tetragonal intermetallic Mg2Nb2Ti (I4/mmm, tetragonal) by MACE-MPA-0 (machine-learned potential) → cell volume 189.6 Å³, number of atoms in the cell 10, volume per atom 18.96 Å³
orthorhombic RhSiTe (Pbca, orthorhombic) by r2SCAN+rVV10 → cell volume 452.6 Å³, number of atoms in the cell 24
orthorhombic intermetallic TaV3Ir2Co4 (Pmc21, orthorhombic) by r²SCAN → cell volume 250.2 Å³, number of atoms in the cell 20
Pb6Sn2TeS3Se4 (Cm) by GGA-PBEsol → cell volume 879.1 Å³, number of formula units Z 2